Task: estimate the r2SCAN result for MgAs₂O₄ (P4₂/mbc).
Answer: magnetic moment 0.0 μB/atom

Task: estimate the r2SCAN result for YCoF₅ (C2/c).
Answer: magnetic moment 0.4 μB/atom

Q: What does r2SCAN give for SrAg₂As₂O₇ (P1)?
A: The magnetic moment is 0.0 μB/atom.

Q: What does PBEsol give for MnCo₂ (Fmmm) (remark: doubtful)?
A: The magnetic moment is 1.7 μB/atom.

Q: What does OFR2 give for Ti₈V₃CrIr₄ (Pm3̄m)?
A: The magnetic moment is 0.4 μB/atom.

Q: What does r2SCAN+rVV10 give for CeAuSb (P6₃/mmc)?
A: The magnetic moment is 0.0 μB/atom.

Task: estimate the r2SCAN+U result for CsMnSn₃O₈ (P1).
Answer: magnetic moment 0.0 μB/atom

Task: estimate the mBEEF result for tetragonal perovskite SRO (I4/mcm) (+1% [001] uniaxial strain).
Answer: magnetic moment 0.4 μB/atom
Experimentally, unstrained SrRuO3 (GdFeO3-type orthorhombic perovskite, Pnma) has a saturation moment per atom of 0.32 μB (approximate).

Q: What does r2SCAN give for TaW₂N₅ (Pbca)?
A: The magnetic moment is 0.0 μB/atom.

Q: What does r2SCAN give for EuPd₂Si₂ (I4/mmm)?
A: The magnetic moment is 0.0 μB/atom.

Task: estimate the r2SCAN+rVV10 result for ordered Hg₀.₄Cd₀.₄Zn₀.₂Te (Cm).
Answer: magnetic moment 0.0 μB/atom

Q: What does r2SCAN+U give for Cu₂Cd(BO₃)₂ (I4̄2m)?
A: The magnetic moment is 0.0 μB/atom.

Q: What does HSE06 give for ordered MoS₀.₅Se₁.₅ (C2/m) (in the Zr₂SSe₃ lattice)?
A: The magnetic moment is 0.5 μB/atom.

Q: What does MS-B86bl give for RbCuGaF₆ (P312)?
A: The magnetic moment is 0.1 μB/atom.

Q: What does r2SCAN+rVV10 give for RbAgVTe3 (P21/m)?
A: The magnetic moment is 0.0 μB/atom.

Q: What does r2SCAN+rVV10 give for Rb₂ReS₄ (Pnma)?
A: The magnetic moment is 0.1 μB/atom.

Task: estimate the r2SCAN result for Cs₃GeTe₃ (C2/c).
Answer: magnetic moment 0.0 μB/atom

Task: estimate the PBEsol result for CoAl₂Cu (P4/mmm).
Answer: magnetic moment 0.1 μB/atom

Q: What does r2SCAN give for Mn2Co2Al7 (C2/m) (-1% biaxial strain in the (001) plane)?
A: The magnetic moment is 0.6 μB/atom.

Q: What does r2SCAN give for Nb₃Mn₃Ge₂Si (P6̄2m)?
A: The magnetic moment is 0.0 μB/atom.

Task: estimate the r2SCAN+rVV10 result for PbGa₂NpBr₈ (P2/m).
Answer: magnetic moment 0.0 μB/atom

Q: What does r2SCAN+rVV10 give for Lu₂Pd (I4/mmm)?
A: The magnetic moment is 0.0 μB/atom.

Q: What does r2SCAN give for Os₂VAl (Fm3̄m)?
A: The magnetic moment is 0.0 μB/atom.

Q: What does r2SCAN+U give for Cs₃Na₂VF₉ (C2/m)?
A: The magnetic moment is 0.1 μB/atom.